Simulation summary

Formula & Symmetry & System & Method & Result & lab value \\
\hline
NiRhPtSn & F-43m & - & DFT-r2SCAN & magnetisation μ_0M 0.072 T; spin polarization P at the Fermi energy -65 % & - \\
Co3Mn7O11 & P21 & - & r²SCAN+U & bulk modulus 122 GPa & - \\
monoclinic ZrFe3Ge2 & P2_1/m & (101) surface plane & DFT-r2SCAN & surface energy σ 1.77 J/m2 & - \\
orthorhombic TiGe2 (titanium digermanide) & Cmcm & - & DFT-r2SCAN & shear modulus 79.8 GPa; E 195 GPa; Poisson's ratio 0.22; crystallographic density D_x 6.65 g/cm^3; inverse volume compressibility 114 GPa; Ranganathan–Ostoja-Starzewski anisotropy index 0.18 & TiGe2 (TiSi2 type, Fddd): density 6.69 g/cm³ (X-ray) \\
orthorhombic Nb14IrPt & Cmmm & - & DFT-r2SCAN & ε_2^inter(3 eV) 18; ε_2^inter(5 eV) 16 & - \\
orthorhombic LiSrBS3 & Pnma & - & DFT-r2SCAN & magnitude of C_Q(Sr) 9.16 MHz; maximum strontium nuclear quadrupole resonance (NQR) frequency 1.52 MHz; V_zz at the B nucleus 2.34 ×10²¹ V/m²; (V_xx − V_yy)/V_zz at the B site 0.04; magnitude of C_Q(B) 2.29 MHz; maximum boron nuclear quadrupole resonance (NQR) frequency 1.15 MHz & - \\
orthorhombic NaAl(CN2)2 & Pbcn & - & DFT-r2SCAN & V_zz at the Na nucleus 1.05 ×10²¹ V/m²; (V_xx − V_yy)/V_zz at the Na site 0.48; magnitude of C_Q(Na) 2.64 MHz; maximum sodium nuclear quadrupole resonance (NQR) frequency 1.37 MHz; V_zz at the Al nucleus 0.32 ×10²¹ V/m²; (V_xx − V_yy)/V_zz at the Al site 0.47 & - \\
tetragonal Rb2TiWN4 & I-4 & (001) biaxial strain, ε = +2% & LAK & electron effective mass 0.57 m0 & - \\
orthorhombic Mg2(PO4)(OH) (magnesium hydroxyphosphate) & Pnma & - & DFT-r2SCAN & 11 component of the elastic stiffness tensor in Voigt notation 187 GPa; 12 component of the elastic stiffness tensor in Voigt notation 74.7 GPa; 13 component of the elastic stiffness tensor in Voigt notation 75.0 GPa; 22 component of the elastic stiffness tensor in Voigt notation 206 GPa; 23 component of the elastic stiffness tensor in Voigt notation 77.8 GPa; 33 component of the elastic stiffness tensor in Voigt notation 175 GPa & - \\
tetragonal ScRhIrSn & I-4m2 & - & DFT-r2SCAN & V_zz at the Sc nucleus -0.87 ×10²¹ V/m²; (V_xx − V_yy)/V_zz at the Sc site 0.00; magnitude of C_Q(Sc) 4.65 MHz; maximum scandium nuclear quadrupole resonance (NQR) frequency 0.996 MHz; (V_xx − V_yy)/V_zz at the Rh site 0.00 & - \\
monoclinic HfPdAg & C2/m & - & DFT-r2SCAN & ε_2^inter(0.5 eV) 13; ε_2^inter(0.75 eV) 9.9; ε_2^inter(1 eV) 16; ε_2^inter(1.25 eV) 17; ε_2^inter(1.5 eV) 10; ε_2^inter(2 eV) 13 & - \\
tetragonal K2MnSnTe4 & I-42m & - & r²SCAN+rVV10 shifted to the HSE06 gap & n_∞ 2.65; ion-clamped dielectric constant 7.02; n at 589 nm 3.26; birefringence in the long-wavelength limit 0.349; optical anisotropy Δn (589 nm) 0.743; optical absorption edge at 1 μm⁻¹ (direct transitions only) 2.00 eV & - \\
HgSbAs & P3m1 & (11-20) surface, 4.0 Å film & BEEF-vdW & E_vac − E_CBM 4.57 eV & - \\
tetragonal Hf2PtSi2 & P4/mbm & (100) surface plane, 6.3 Å thick layer & DFT-r2SCAN & surface energy σ 1.94 J/m2 & - \\
cubic TaMnRhGa & F-43m & - & DFT-r2SCAN & occupation n_4s per Ga atom 1.1; occupied Ga 4s band center relative to the valence band maximum -8.05 eV; occupation n_4p per Ga atom 2.5; occupied Ga 4p band center relative to the valence band maximum -4.13 eV & - \\
monoclinic Ta2V3Si4 & P2_1/c & - & DFT-r2SCAN & DOS(E_F) 0.62 per eV per atom & - \\
TlBr (110) [Pm-3m] on Al2O3 (100) [C2/m], lattice match 2 & - & - & r²SCAN+rVV10 with HSE06 band edges & hole barrier from TlBr into Al2O3 2.04 eV; electron barrier from Al2O3 into TlBr -2.75 eV & - \\
full-Heusler Li2TlBi & - & - & DFT-r2SCAN & atomic volume 22.9 Å³/atom & - \\
monoclinic La2Rh2Zn & C2/c & - & DFT-r2SCAN & 11 component of the elastic stiffness tensor in Voigt notation 113 GPa; 12 component of the elastic stiffness tensor in Voigt notation 62.1 GPa; 13 component of the elastic stiffness tensor in Voigt notation 71.1 GPa; 22 component of the elastic stiffness tensor in Voigt notation 117 GPa; 23 component of the elastic stiffness tensor in Voigt notation 82.5 GPa; 33 component of the elastic stiffness tensor in Voigt notation 121 GPa & - \\
triclinic Ag5(BF4)2F4 & P-1 & - & DFT-r2SCAN & shear modulus 10.8 GPa; E 29.9 GPa; Poisson's ratio 0.38; crystallographic density D_x 5.26 g/cm^3; inverse volume compressibility 40.2 GPa; Ranganathan–Ostoja-Starzewski anisotropy index 0.77 & - \\
Ba2Ag3InAl4 & P-4m2 & - & DFT-r2SCAN & plasma frequency 4.11 eV; r.m.s. Fermi speed 5.53 ×10⁵ m/s; bulk resistivity × electron mean free path 16.7 ×10⁻¹⁶ Ω m²; minimum plasma energy ħω_p 2.83 eV; ω_p,max 4.61 eV; product of bulk resistivity and mean free path (ρ_0λ) along the optimal axis 13.1 ×10⁻¹⁶ Ω m² & - \\
orthorhombic TaAl2 & Pnma & - & DFT-r2SCAN & DOS(E_F) 0.42 per eV per atom & - \\
AcPdGa & P-6m2 & - & DFT-r2SCAN & computed bandgap 0.00 eV & - \\
tetragonal Pb3GeO4 & I4mm & - & DFT-r2SCAN & lowest Γ-point phonon frequency excluding acoustic modes (imaginary reported as negative) -39.87 1/cm & - \\